DFT results

Task: estimate the PBEsol+D3 result for Cd2TeS in P-4m2, no. 115.
Answer: CdTe–CdS mixing energy (F-43m endmembers as reference) 36.07 meV/atom